{"compound": "CsHSeO4", "space_group": "P21/c", "method": "r²SCAN", "distance to the next valence band [eV]": 0.00}
{"compound": "mullite-type Bi2Ga4O9", "method": "r²SCAN", "distance to the next valence band [eV]": 0.00}
{"compound": "triclinic Na2SbO(OH)5", "space_group": "P-1", "method": "r²SCAN", "distance to the next valence band [eV]": 0.01}
{"compound": "baddeleyite-type niobium oxynitride", "space_group": "P21/c", "method": "r²SCAN", "distance to the next valence band [eV]": 0.00}